1. YZr2B6 (space group P6/mmm), (11-21) surface: DFT (r2SCAN) work function φ 3.7 eV
2. orthorhombic TiMo3 intermetallic (space group Immm), (103) slab: DFT (r2SCAN) work function φ 3.8 eV